We ran r²SCAN on YNiGe3 in #65 and found that its energy of formation is -0.61 eV/atom.